With r²SCAN+U+rVV10, we obtain for KPbVCl6 (space group P312) an electric field gradient Vzz at K of -0.186 ×10²¹ V/m², an asymmetry parameter η of the K EFG tensor of 0.00, an unsigned quadrupole coupling constant (QCC) of K of 0.270 MHz, a highest nuclear quadrupole resonance frequency of potassium of 0.135 MHz, an electric field gradient Vzz at Pb of 10.3 ×10²¹ V/m² and an asymmetry parameter η of the Pb EFG tensor of 0.00. Calculations on monoclinic LaMg3Pd (space group No. 11) with DFT-r2SCAN yield an electric field gradient Vzz at La of 4.51 ×10²¹ V/m², an asymmetry parameter η of the La EFG tensor of 0.93, an unsigned quadrupole coupling constant (QCC) of La of 22.5 MHz, a highest nuclear quadrupole resonance frequency of lanthanum of 4.36 MHz, an electric field gradient Vzz at Pd of 10.6 ×10²¹ V/m² and an asymmetry parameter η of the Pd EFG tensor of 0.53. With r²SCAN+rVV10, we obtain for KTl2RhCl6 (space group P21/c) an electric field gradient Vzz at K of 1.00 ×10²¹ V/m², an asymmetry parameter η of the K EFG tensor of 0.51, an unsigned quadrupole coupling constant (QCC) of K of 1.46 MHz, a highest nuclear quadrupole resonance frequency of potassium of 0.760 MHz, an electric field gradient Vzz at Tl of -3.18 ×10²¹ V/m² and an asymmetry parameter η of the Tl EFG tensor of 0.21. With DFT-r2SCAN, we obtain for NaSr2NpO6 (space group P21/c) an electric field gradient Vzz at Na of -0.30 ×10²¹ V/m², an asymmetry parameter η of the Na EFG tensor of 0.45, an unsigned quadrupole coupling constant (QCC) of Na of 0.760 MHz, a highest nuclear quadrupole resonance frequency of sodium of 0.393 MHz, an electric field gradient Vzz at Sr of -4.83 ×10²¹ V/m² and an asymmetry parameter η of the Sr EFG tensor of 0.57. Calculations on rhombohedral LaTa2Ni9 (space group No. 166) with DFT-r2SCAN yield an electric field gradient Vzz at La of -1.33 ×10²¹ V/m², an asymmetry parameter η of the La EFG tensor of 0.00, an unsigned quadrupole coupling constant (QCC) of La of 6.64 MHz, a highest nuclear quadrupole resonance frequency of lanthanum of 1.42 MHz, an electric field gradient Vzz at Ta of 10.2 ×10²¹ V/m² and an asymmetry parameter η of the Ta EFG tensor of 0.00. With r²SCAN+rVV10, we obtain for trigonal RaSr2P2 (space group No. 164) an electric field gradient Vzz at Ra of 1.00 ×10²¹ V/m², an asymmetry parameter η of the Ra EFG tensor of 0.00, an electric field gradient Vzz at Sr of 4.21 ×10²¹ V/m², an asymmetry parameter η of the Sr EFG tensor of 0.00, an unsigned quadrupole coupling constant (QCC) of Sr of 31.0 MHz and a highest nuclear quadrupole resonance frequency of strontium of 5.17 MHz. With DFT-r2SCAN, we obtain for monoclinic Tl2SrMgF6 (space group No. 12) an electric field gradient Vzz at Mg of -0.143 ×10²¹ V/m², an asymmetry parameter η of the Mg EFG tensor of 0.70, an unsigned quadrupole coupling constant (QCC) of Mg of 0.689 MHz and a highest nuclear quadrupole resonance frequency of magnesium of 0.192 MHz. With DFT-r2SCAN, we obtain for tetragonal ScMnCoSi2 (space group No. 119) an electric field gradient Vzz at Si of -1.06 ×10²¹ V/m² and an asymmetry parameter η of the Si EFG tensor of 0.24. Calculations on tetragonal Ca2Co (space group No. 139) with DFT-r2SCAN yield an electric field gradient Vzz at Ca of 0.43 ×10²¹ V/m², an asymmetry parameter η of the Ca EFG tensor of 0.00, an unsigned quadrupole coupling constant (QCC) of Ca of 0.419 MHz, a highest nuclear quadrupole resonance frequency of calcium of 0.090 MHz, an electric field gradient Vzz at Co of 5.22 ×10²¹ V/m² and an asymmetry parameter η of the Co EFG tensor of 0.00. With DFT-r2SCAN, we obtain for monoclinic Li3MnU2Se6 (space group No. 12) an electric field gradient Vzz at Mn of 0.26 ×10²¹ V/m², an asymmetry parameter η of the Mn EFG tensor of 0.22, an unsigned quadrupole coupling constant (QCC) of Mn of 2.09 MHz and a highest nuclear quadrupole resonance frequency of manganese of 0.622 MHz. Calculations on monoclinic K2SrPaSe4 (space group No. 10) with r²SCAN+rVV10 yield an electric field gradient Vzz at Sr of 2.93 ×10²¹ V/m², an asymmetry parameter η of the Sr EFG tensor of 0.48, an unsigned quadrupole coupling constant (QCC) of Sr of 21.6 MHz and a highest nuclear quadrupole resonance frequency of strontium of 3.54 MHz. With r²SCAN+rVV10, we obtain for monoclinic C15H14FeO4 (space group No. 9) an electric field gradient Vzz at Fe of 10.9 ×10²¹ V/m² and an asymmetry parameter η of the Fe EFG tensor of 0.27. With DFT-r2SCAN, we obtain for tetragonal Sr4Al6CrO16 (space group No. 119) an electric field gradient Vzz at Sr of 11.3 ×10²¹ V/m², an asymmetry parameter η of the Sr EFG tensor of 0.07, an unsigned quadrupole coupling constant (QCC) of Sr of 83.5 MHz, a highest nuclear quadrupole resonance frequency of strontium of 13.9 MHz, an electric field gradient Vzz at Cr of -1.23 ×10²¹ V/m² and an asymmetry parameter η of the Cr EFG tensor of 0.00. With DFT-r2SCAN, we obtain for trigonal TlBiCdF6 (space group No. 163) an electric field gradient Vzz at Tl of 0.69 ×10²¹ V/m², an asymmetry parameter η of the Tl EFG tensor of 0.00, an electric field gradient Vzz at Bi of 12.8 ×10²¹ V/m², an asymmetry parameter η of the Bi EFG tensor of 0.00, an unsigned quadrupole coupling constant (QCC) of Bi of 131 MHz and a highest nuclear quadrupole resonance frequency of bismuth of 21.8 MHz. With DFT-r2SCAN, we obtain for monoclinic Ba2Mg3Ga2 (space group No. 12) an electric field gradient Vzz at Ba of 3.48 ×10²¹ V/m², an asymmetry parameter η of the Ba EFG tensor of 0.10, an unsigned quadrupole coupling constant (QCC) of Ba of 19.9 MHz, a highest nuclear quadrupole resonance frequency of barium of 9.95 MHz, an electric field gradient Vzz at Ga of 5.21 ×10²¹ V/m² and an asymmetry parameter η of the Ga EFG tensor of 0.11. Calculations on tetragonal TaFe9Al2 (space group No. 123) with DFT-r2SCAN yield an electric field gradient Vzz at Ta of -9.57 ×10²¹ V/m², an asymmetry parameter η of the Ta EFG tensor of 0.00, an unsigned quadrupole coupling constant (QCC) of Ta of 734 MHz, a highest nuclear quadrupole resonance frequency of tantalum of 157 MHz, an electric field gradient Vzz at Al of -0.12 ×10²¹ V/m² and an asymmetry parameter η of the Al EFG tensor of 0.00.